First-principles data

r2SCAN+rVV10 run on α-BaCu2Se2 (001) deposited on cubic AlSb (110) finished: interface separation energy = 0.861 J m-2, minimum distance across the interface d_min = 2.42 Å, dipole-induced potential shift at the interface = 0.313 eV
SG4 run on orthorhombic P2 Pd1 Si1 in Ima2, no. 46, lattice fixed to that of NiSiP2 finished: near-Fermi-level density of states (DOS, window half-width ≈ 0.4 eV) = 0.312 states/eV per atom
DFT-r2SCAN run on MgAgAl in Cmcm finished: modulus of rigidity (G) = 38 GPa, Young modulus = 99 GPa
DFT-r2SCAN run on Ca2MgN in R-3m finished: hyperbolic spectral bandwidth Δ(ħω) = 1.66 eV, interband ε2 averaged over 800–2500 nm = 1.3